| Crystal | Space group | Method | Remark | Result |
|---|---|---|---|---|
| tetragonal ordered Ga0.5Al0.5Sb | No. 122 | r2SCAN + spin-orbit coupling | The undoped crystal's own electrons and holes change the coefficient by 10 μV/K or more up to 10¹⁸ per cm³ at 900 K, and the second set's often at heavier doping and lower temperature too. Those values hang on the gap, and on giving electrons and holes the same relaxation time. r2SCAN usually makes a gap too narrow. HSE06 gives these bands a gap of 1.23 eV | σ/τ at zero doping and T = 600 K 0.0010 ×10¹⁸ per Ω m s; σ/τ at zero doping and T = 900 K 0.040 ×10¹⁸ per Ω m s |
| trigonal BaGaGeH | No. 156 | r2SCAN + spin-orbit coupling | The undoped crystal's own electrons and holes change the coefficient by 10 μV/K or more up to 10¹⁸ per cm³ at 600 K and up to 10¹⁹ at 900 K, and the second set's often at heavier doping and lower temperature too. Those values, of which some even have their sign reversed, hang on the gap, and on giving electrons and holes the same relaxation time. r2SCAN usually makes a gap too narrow. HSE06 gives these bands a gap of 0.81 eV | a-axis electrical conductivity per relaxation time σ/τ of the undoped material at 300 K 9.1e-05 ×10¹⁸ per Ω m s; a-axis electrical conductivity per relaxation time σ/τ of the undoped material at 600 K 0.036 ×10¹⁸ per Ω m s; a-axis electrical conductivity per relaxation time σ/τ of the undoped material at 900 K 0.38 ×10¹⁸ per Ω m s; intrinsic c-axis conductivity per unit relaxation time (σc/τ) at T = 300 K 9.7e-06 ×10¹⁸ per Ω m s; intrinsic c-axis conductivity per unit relaxation time (σc/τ) at T = 600 K 0.0043 ×10¹⁸ per Ω m s; intrinsic c-axis conductivity per unit relaxation time (σc/τ) at T = 900 K 0.061 ×10¹⁸ per Ω m s |
| orthorhombic Nb(S2)(P2S6) | No. 64 | r2SCAN + spin-orbit coupling | The undoped crystal's own electrons and holes change the coefficient by 10 μV/K or more up to 10¹⁸ per cm³ at 900 K, and the second set's often at heavier doping and lower temperature too. Those values hang on the gap, and on giving electrons and holes the same relaxation time. r2SCAN usually makes a gap too narrow. HSE06 gives these bands a gap of 2.25 eV; The holes are so heavy that they may hop rather than move in bands, which the calculation assumes | a-axis electrical conductivity per relaxation time σ/τ of the undoped material at 900 K 0.00013 ×10¹⁸ per Ω m s; intrinsic c-axis conductivity per unit relaxation time (σc/τ) at T = 900 K 0.00023 ×10¹⁸ per Ω m s |
| PbFCl-type NdSeF | - | HSE06 | - | σ/τ at zero doping and T = 900 K 0.00016 ×10¹⁸ per Ω m s |
| tetragonal PtTiO4 | No. 109 | r2SCAN + spin-orbit coupling | The undoped crystal's own electrons and holes change the coefficient by 10 μV/K or more up to 10¹⁹ per cm³ at 900 K, and the second set's often at heavier doping and lower temperature too. Those values hang on the gap, and on giving electrons and holes the same relaxation time. r2SCAN usually makes a gap too narrow. HSE06 gives these bands a gap of 2.34 eV | σ/τ at zero doping and T = 600 K 0.00041 ×10¹⁸ per Ω m s; σ/τ at zero doping and T = 900 K 0.020 ×10¹⁸ per Ω m s |
| hexagonal CaZnGe | No. 194 | r2SCAN + spin-orbit coupling | The undoped crystal's own electrons and holes change the coefficient by 10 μV/K or more up to 10²⁰ per cm³ at 300 K, up to 10²⁰ at 600 K and up to 10²⁰ at 900 K, and the second set's often at heavier doping and lower temperature too. Those values, of which some even have their sign reversed, hang on the overlap, and on giving electrons and holes the same relaxation time. r2SCAN can close a real gap. HSE06 gives these bands no gap | a-axis electrical conductivity per relaxation time σ/τ of the undoped material at 300 K 34 ×10¹⁸ per Ω m s; a-axis electrical conductivity per relaxation time σ/τ of the undoped material at 600 K 42 ×10¹⁸ per Ω m s; a-axis electrical conductivity per relaxation time σ/τ of the undoped material at 900 K 53 ×10¹⁸ per Ω m s; intrinsic c-axis conductivity per unit relaxation time (σc/τ) at T = 600 K 22 ×10¹⁸ per Ω m s; intrinsic c-axis conductivity per unit relaxation time (σc/τ) at T = 900 K 25 ×10¹⁸ per Ω m s |
| BiScSe3 | R3m | r2SCAN + spin-orbit coupling | The undoped crystal's own electrons and holes change the coefficient by 10 μV/K or more up to 10¹⁸ per cm³ at 600 K and up to 10¹⁹ at 900 K, and the second set's often at heavier doping and lower temperature too. Those values hang on the gap, and on giving electrons and holes the same relaxation time. r2SCAN usually makes a gap too narrow. HSE06 gives these bands a gap of 0.65 eV | a-axis electrical conductivity per relaxation time σ/τ of the undoped material at 300 K 4.2e-05 ×10¹⁸ per Ω m s; a-axis electrical conductivity per relaxation time σ/τ of the undoped material at 600 K 0.019 ×10¹⁸ per Ω m s; a-axis electrical conductivity per relaxation time σ/τ of the undoped material at 900 K 0.20 ×10¹⁸ per Ω m s; intrinsic c-axis conductivity per unit relaxation time (σc/τ) at T = 300 K 4.6e-05 ×10¹⁸ per Ω m s; intrinsic c-axis conductivity per unit relaxation time (σc/τ) at T = 600 K 0.016 ×10¹⁸ per Ω m s; intrinsic c-axis conductivity per unit relaxation time (σc/τ) at T = 900 K 0.14 ×10¹⁸ per Ω m s |
| rhombohedral TeSe2 | No. 166 | r2SCAN + spin-orbit coupling | The undoped crystal's own electrons and holes change the coefficient by 10 μV/K or more up to 10¹⁹ per cm³ at 300 K, up to 10²⁰ at 600 K and up to 10²⁰ at 900 K, and the second set's often at heavier doping and lower temperature too. Those values, of which some even have their sign reversed, hang on the gap, and on giving electrons and holes the same relaxation time. r2SCAN usually makes a gap too narrow. HSE06 gives these bands a gap of 0.21 eV | σ/τ at zero doping and T = 300 K 0.21 ×10¹⁸ per Ω m s; σ/τ at zero doping and T = 600 K 1.3 ×10¹⁸ per Ω m s; σ/τ at zero doping and T = 900 K 3.1 ×10¹⁸ per Ω m s |
| tetragonal CuGaSnSe4 | No. 82 | r2SCAN + spin-orbit coupling | The undoped crystal's own electrons and holes change the coefficient by 10 μV/K or more up to 10¹⁹ per cm³ at 900 K, and the second set's often at heavier doping and lower temperature too. Those values hang on the gap, and on giving electrons and holes the same relaxation time. r2SCAN usually makes a gap too narrow. HSE06 gives these bands a gap of 1.31 eV | a-axis electrical conductivity per relaxation time σ/τ of the undoped material at 600 K 0.0047 ×10¹⁸ per Ω m s; a-axis electrical conductivity per relaxation time σ/τ of the undoped material at 900 K 0.094 ×10¹⁸ per Ω m s; intrinsic c-axis conductivity per unit relaxation time (σc/τ) at T = 600 K 0.0033 ×10¹⁸ per Ω m s; intrinsic c-axis conductivity per unit relaxation time (σc/τ) at T = 900 K 0.060 ×10¹⁸ per Ω m s |
| monoclinic Ag2HgSiTe3Se | No. 8 | r2SCAN + spin-orbit coupling | The undoped crystal's own electrons and holes change the coefficient by 10 μV/K or more up to 10¹⁸ per cm³ at 600 K and up to 10¹⁹ at 900 K, and the second set's often at heavier doping and lower temperature too. Those values, of which some even have their sign reversed, hang on the gap, and on giving electrons and holes the same relaxation time. r2SCAN usually makes a gap too narrow. HSE06 gives these bands a gap of 0.83 eV | electrical conductivity per relaxation time σ/τ of the undoped material in its most conductive direction at 300 K 0.00035 ×10¹⁸ per Ω m s; electrical conductivity per relaxation time σ/τ of the undoped material in its most conductive direction at 600 K 0.082 ×10¹⁸ per Ω m s; electrical conductivity per relaxation time σ/τ of the undoped material in its most conductive direction at 900 K 0.75 ×10¹⁸ per Ω m s; undoped σ/τ along the second-best conducting axis at 300 K 0.00014 ×10¹⁸ per Ω m s; undoped σ/τ along the second-best conducting axis at 600 K 0.033 ×10¹⁸ per Ω m s; undoped σ/τ along the second-best conducting axis at 900 K 0.30 ×10¹⁸ per Ω m s |
| trigonal Ge2Sb2Se5 | No. 164 | r2SCAN + spin-orbit coupling | The undoped crystal's own electrons and holes change the coefficient by 10 μV/K or more up to 10²⁰ per cm³ at 300 K, up to 10²⁰ at 600 K and up to 10²⁰ at 900 K, and the second set's often at heavier doping and lower temperature too. Those values, of which some even have their sign reversed, hang on the overlap, and on giving electrons and holes the same relaxation time. r2SCAN can close a real gap. HSE06 gives these bands no gap | σ/τ at zero doping and T = 300 K 9.9 ×10¹⁸ per Ω m s; σ/τ at zero doping and T = 600 K 15 ×10¹⁸ per Ω m s; σ/τ at zero doping and T = 900 K 19 ×10¹⁸ per Ω m s |
| hexagonal MgMoN2 | No. 194 | r2SCAN + spin-orbit coupling | The undoped crystal's own electrons and holes change the coefficient by 10 μV/K or more up to 10¹⁸ per cm³ at 900 K, and the second set's often at heavier doping and lower temperature too. Those values hang on the gap, and on giving electrons and holes the same relaxation time. r2SCAN usually makes a gap too narrow. HSE06 gives these bands a gap of 1.24 eV | σ/τ at zero doping and T = 600 K 0.0028 ×10¹⁸ per Ω m s; σ/τ at zero doping and T = 900 K 0.069 ×10¹⁸ per Ω m s |
| orthorhombic Cd2GeAs4 | No. 62 | HSE06 + spin-orbit coupling | - | σ/τ at zero doping and T = 600 K 0.0061 ×10¹⁸ per Ω m s; σ/τ at zero doping and T = 900 K 0.10 ×10¹⁸ per Ω m s |
| rhombohedral ordered InSe0.5S0.5 | No. 160 | HSE06 + spin-orbit coupling | - | a-axis electrical conductivity per relaxation time σ/τ of the undoped material at 300 K 0.00018 ×10¹⁸ per Ω m s; a-axis electrical conductivity per relaxation time σ/τ of the undoped material at 600 K 0.060 ×10¹⁸ per Ω m s; a-axis electrical conductivity per relaxation time σ/τ of the undoped material at 900 K 0.58 ×10¹⁸ per Ω m s; intrinsic c-axis conductivity per unit relaxation time (σc/τ) at T = 300 K 0.00043 ×10¹⁸ per Ω m s; intrinsic c-axis conductivity per unit relaxation time (σc/τ) at T = 600 K 0.13 ×10¹⁸ per Ω m s; intrinsic c-axis conductivity per unit relaxation time (σc/τ) at T = 900 K 1.2 ×10¹⁸ per Ω m s |
| tetragonal CuInGeSe4 | No. 82 | HSE06 + spin-orbit coupling | - | σ/τ at zero doping and T = 900 K 0.00017 ×10¹⁸ per Ω m s |
| monoclinic NbO2 (niobium dioxide) | No. 12 | r2SCAN + spin-orbit coupling | The undoped crystal's own electrons and holes change the coefficient by 10 μV/K or more up to 10²¹ per cm³ at 300 K, up to 10²¹ at 600 K and up to 10²¹ at 900 K, and the second set's often at heavier doping and lower temperature too. Those values, of which some even have their sign reversed, hang on the overlap, and on giving electrons and holes the same relaxation time. r2SCAN can close a real gap. HSE06 gives these bands a gap of 0.33 eV | σ/τ at zero doping and T = 300 K 4.5 ×10¹⁸ per Ω m s; σ/τ at zero doping and T = 600 K 9.2 ×10¹⁸ per Ω m s; σ/τ at zero doping and T = 900 K 13 ×10¹⁸ per Ω m s |
| ZrCu2P2 | P-3m1 | r2SCAN + spin-orbit coupling | The undoped crystal's own electrons and holes change the coefficient by 10 μV/K or more up to 10²¹ per cm³ at 300 K, up to 10²¹ at 600 K and up to 10²¹ at 900 K, and the second set's often at heavier doping and lower temperature too. Those values, of which some even have their sign reversed, hang on the overlap, and on giving electrons and holes the same relaxation time. r2SCAN can close a real gap. HSE06 gives these bands no gap | a-axis electrical conductivity per relaxation time σ/τ of the undoped material at 300 K 120 ×10¹⁸ per Ω m s; a-axis electrical conductivity per relaxation time σ/τ of the undoped material at 600 K 130 ×10¹⁸ per Ω m s; a-axis electrical conductivity per relaxation time σ/τ of the undoped material at 900 K 130 ×10¹⁸ per Ω m s; intrinsic c-axis conductivity per unit relaxation time (σc/τ) at T = 300 K 200 ×10¹⁸ per Ω m s; intrinsic c-axis conductivity per unit relaxation time (σc/τ) at T = 600 K 200 ×10¹⁸ per Ω m s; intrinsic c-axis conductivity per unit relaxation time (σc/τ) at T = 900 K 200 ×10¹⁸ per Ω m s |
| rhombohedral WTe2 (tungsten ditelluride) | No. 160 | r2SCAN + spin-orbit coupling | The undoped crystal's own electrons and holes change the coefficient by 10 μV/K or more up to 10¹⁹ per cm³ at 900 K, and the second set's often at heavier doping and lower temperature too. Those values hang on the gap, and on giving electrons and holes the same relaxation time. r2SCAN usually makes a gap too narrow. HSE06 gives these bands a gap of 0.96 eV | a-axis electrical conductivity per relaxation time σ/τ of the undoped material at 600 K 0.0077 ×10¹⁸ per Ω m s; a-axis electrical conductivity per relaxation time σ/τ of the undoped material at 900 K 0.17 ×10¹⁸ per Ω m s; intrinsic c-axis conductivity per unit relaxation time (σc/τ) at T = 600 K 0.0020 ×10¹⁸ per Ω m s; intrinsic c-axis conductivity per unit relaxation time (σc/τ) at T = 900 K 0.048 ×10¹⁸ per Ω m s |
| AgAsS | Pnma | r2SCAN + spin-orbit coupling | The undoped crystal's own electrons and holes change the coefficient by 10 μV/K or more up to 10¹⁸ per cm³ at 300 K, up to 10¹⁹ at 600 K and up to 10²⁰ at 900 K, and the second set's often at heavier doping and lower temperature too. Those values, of which some even have their sign reversed, hang on the gap, and on giving electrons and holes the same relaxation time. r2SCAN usually makes a gap too narrow. HSE06 gives these bands a gap of 0.60 eV | intrinsic c-axis conductivity per unit relaxation time (σc/τ) at T = 300 K 0.083 ×10¹⁸ per Ω m s; intrinsic c-axis conductivity per unit relaxation time (σc/τ) at T = 600 K 0.57 ×10¹⁸ per Ω m s; intrinsic c-axis conductivity per unit relaxation time (σc/τ) at T = 900 K 1.4 ×10¹⁸ per Ω m s |
| InAlSe2 | I4/mcm | HSE06 + spin-orbit coupling | - | a-axis electrical conductivity per relaxation time σ/τ of the undoped material at 300 K 16 ×10¹⁸ per Ω m s; a-axis electrical conductivity per relaxation time σ/τ of the undoped material at 600 K 17 ×10¹⁸ per Ω m s; a-axis electrical conductivity per relaxation time σ/τ of the undoped material at 900 K 18 ×10¹⁸ per Ω m s; intrinsic c-axis conductivity per unit relaxation time (σc/τ) at T = 300 K 72 ×10¹⁸ per Ω m s; intrinsic c-axis conductivity per unit relaxation time (σc/τ) at T = 600 K 76 ×10¹⁸ per Ω m s; intrinsic c-axis conductivity per unit relaxation time (σc/τ) at T = 900 K 85 ×10¹⁸ per Ω m s |
| In2S3 | R-3c | HSE06 + spin-orbit coupling | - | σ/τ at zero doping and T = 900 K 0.0021 ×10¹⁸ per Ω m s |
| K3Cu3P2 | R-3m | r2SCAN + spin-orbit coupling | The undoped crystal's own electrons and holes change the coefficient by 10 μV/K or more up to 10¹⁸ per cm³ at 900 K, and the second set's often at heavier doping and lower temperature too. Those values hang on the gap, and on giving electrons and holes the same relaxation time. r2SCAN usually makes a gap too narrow. HSE06 gives these bands a gap of 2.08 eV | a-axis electrical conductivity per relaxation time σ/τ of the undoped material at 900 K 0.0031 ×10¹⁸ per Ω m s; intrinsic c-axis conductivity per unit relaxation time (σc/τ) at T = 900 K 0.0016 ×10¹⁸ per Ω m s |
| Pb2AuI7 | P-1 | HSE06 + spin-orbit coupling | - | electrical conductivity per relaxation time σ/τ of the undoped material in its most conductive direction at 600 K 0.00017 ×10¹⁸ per Ω m s; electrical conductivity per relaxation time σ/τ of the undoped material in its most conductive direction at 900 K 0.017 ×10¹⁸ per Ω m s; undoped σ/τ along the second-best conducting axis at 600 K 2.9e-05 ×10¹⁸ per Ω m s; undoped σ/τ along the second-best conducting axis at 900 K 0.0027 ×10¹⁸ per Ω m s; electrical conductivity divided by relaxation time (undoped, third-best conducting axis, 600 K) 1.4e-05 ×10¹⁸ per Ω m s; electrical conductivity divided by relaxation time (undoped, third-best conducting axis, 900 K) 0.0016 ×10¹⁸ per Ω m s |
| monoclinic CaSnS2 | No. 11 | HSE06 + spin-orbit coupling | - | electrical conductivity per relaxation time σ/τ of the undoped material in its most conductive direction at 600 K 0.0023 ×10¹⁸ per Ω m s; electrical conductivity per relaxation time σ/τ of the undoped material in its most conductive direction at 900 K 0.055 ×10¹⁸ per Ω m s; undoped σ/τ along the second-best conducting axis at 600 K 0.0018 ×10¹⁸ per Ω m s; undoped σ/τ along the second-best conducting axis at 900 K 0.039 ×10¹⁸ per Ω m s; electrical conductivity divided by relaxation time (undoped, third-best conducting axis, 600 K) 0.00022 ×10¹⁸ per Ω m s; electrical conductivity divided by relaxation time (undoped, third-best conducting axis, 900 K) 0.0047 ×10¹⁸ per Ω m s |